Calculated properties

InSc2N3 (Immm, no. 71) | DFT (PBE) | unit-cell volume (Z = 2): 144.1 Å³ | volume per atom: 12.01 Å³